Computed values

We ran HISS on AsNbP<sub>3</sub>Ta [P1] and found that its volume is 16 Å³/atom.
We ran r²SCAN on CoGe<sub>2</sub>Mg [Cmcm] and found that its volume is 15 Å³/atom.
We ran HSE06 on NaBaTaReO6 [P42/mmc] and found that its volume is 13 Å³/atom.
When Ag2Zn4Ga5 [C2/m] is calculated with r²SCAN, the volume is 17 Å³/atom.